* a-Zr0.8Al0.2O1.9–GaN interface: r²SCAN (remark: a learned potential made the glass) insulator density 4.822 g/cm³, insulator's optical permittivity 4.134
* anatase TiO2 [I41/amd, no. 141], F–N defect pair (F_O–N_O): HSE (remark: F_O–N_O(+6) has rearranged away from the named sites; F_O–N_O(+6) may not be converged) binding energy (positive if they attract) (F_O(+1) + N_O(+5) → F_O–N_O(+6)) -0.17 eV